Zr₂Hf₂C₃S (Cmmm), (1+1) SL / SevenNet-0 (machine-learned potential) / Debye temperature (elastic) 508.4 K
Fe₆Ge₅ (C2/m) / r²SCAN (remark: not an altermagnet) / current spin polarization along the optimal direction 0.00 % / largest altermagnetic splitting between spin-up and spin-down bands 0.00 eV / mean altermagnetic band splitting 0.000 eV
Sc2CuGa3 (P3m1) / GGA-PBEsol / lowest Γ-point phonon frequency excluding acoustic modes (imaginary reported as negative) 120.1 1/cm / 300 K lattice-scattering resistivity in the basal plane 15.45 μΩ·cm / e-ph resistivity at 300 K (I ∥ c) 48.05 μΩ·cm / dimensionless electron–phonon coupling λel-ph 0.113 / conduction-electron mean free path at 300 K 17.59 nm
BaLiB₃S₆ (Cc) / r²SCAN / static dielectric constant κ 7
CrRh2Sn (P4/mmm), V substituting for Cr, 1 in 8 / r²SCAN / density of states within about 0.4 eV of the Fermi energy 0.603 states/eV per atom / degree of spin polarisation around EF 57.16 % / net spin magnetization integrated over the cell 28.4 μ_B / maximum spin magnetic moment on a single atom 3.595 μ_B
RhBi4 (P4/nbm) / r2SCAN+rVV10 / shortest Rh–Bi bond length 2.88 Å
Ga₂Ni₂La (Fddd) / r²SCAN / ΔEf -0.6 eV atom⁻¹
GaMnGe (P4/nmm) / GGA-PBEsol / resistivity ρ at 300 K 88 μΩ·cm